Simulation summary

1. Tl3CoCl5 (No. 140): r²SCAN+U+rVV10 mean electron mass 5.00 electron masses
2. RbLiTeO3·2H2O (P1): DFT-r2SCAN mean electron mass 1.00 electron masses